DFT results

Calculations on hexagonal GaPd<sub>6</sub>Sb<sub>2</sub> in P-62m with DFT-r2SCAN yield a unscreened plasma energy of free electrons of 3.84 eV, a least unscreened plasma energy over polarisations of 3.76 eV, a lowest plasmon of 14.53 eV, a plasmonic quality −ε1/ε2 at 633 nm of 0.04, a sunlight absorbed by an opaque piece of 41 % and a daylight through a 10 nm film of 20 %.